Calculated properties

Q: What does GGA-PBEsol give for K3 O8 Ta1 in I-42m?
A: The unit cell volume (Z = 2) is 359.6 Å³.